Simulation summary

## La2NS (#166)
r²SCAN results
interband part of Im ε(ω) at a photon energy of 3 eV: 3.5
interband part of Im ε(ω) at a photon energy of 5 eV: 8.5

## LaCuAl (#14)
r²SCAN results
L*: 79
color coordinate a*: 0.00
CIELAB b*: 0.00
metric chroma C*_ab: 0.00

## HgSn (#221)
PET-MAD-S 1.6 (machine-learned potential) results
mean atomic volume: 26 Å³/atom

## Ag2AmBr8 (#12)
HSE results
calculated minimum vertical gap between the valence and conduction bands: 0.87 eV